The (010) surface of Cd2SnO4 [Pbam] (5.0 Å film) was studied in PBEsol, where its surface energy per unit area equals 0.9 J/m².